Computed values

crystal; space group; system; theory; remark; result
Pr2O2S(0001)/LaOS(110) heterojunction; -; -; r²SCAN+rVV10 with HSE06 band edges; 4f levels left out; "valence band offset Ev(Pr2O2S) − Ev(LaOS) -0.87 eV; conduction band offset Ec(Pr2O2S) − Ec(LaOS) 0.50 eV"
Pb5SSe3Te; I4mm; -1.5% uniaxial strain along [001]; DFT-PBEsol; doubtful: the gap is so narrow that the bands may be crossed or inverted; computed minimum direct band gap 0.133 eV
Cr2 Pt9 Sb1; P4/mmm; -; DFT-r2SCAN; -; "magnitude of the Cr spin magnetic moment with spin-orbit coupling 3.17 Bohr magnetons; net spin magnetisation including spin-orbit coupling 6.54 μB per formula unit"
Fe1 O5 S1; C2/c; -; r²SCAN + SOC; -; "MCA constant 0.72 MJ/m³; magnetic anisotropy energy (MAE) 0.37 meV per magnetic atom"
N6 Nb1 Ti2 Zr3; P3m1; vanadium at the Nb position, 1 out of 4; DFT-PBEsol; -; "N(E) within ~0.4 eV of EF 0.388 states/eV per atom; electron spin polarization in an energy window around EF 1.68 %; total magnetization of the cell 0.635 Bohr magnetons; largest single-site spin moment (m_max) 0.663 Bohr magnetons"
Ga1 Nb1 Zr1; I4/mmm; -; r²SCAN+rVV10; -; net magnetic moment μ 0.00 μB per atom
Sc2ZrN; Immm; -; DFT-r2SCAN; elastically unstable; ρ 4.41 g/cm3
Mo1 N1 Ti3; Pm-3m; -; DFT-r2SCAN; -; mean atomic volume 14.0 Å3/atom